formula  space group  system  functional  remark  formation energy [eV]
TiMo3Se3Te5  P1  neutral antisite Ti on the Mo sublattice (next to 1 Se and 5 Te), 24-site supercell, all Δμ = 0 relative to the elemental phases  DFT (LDA)  doubtful: it includes the strain energy of another functional's geometry  -0.75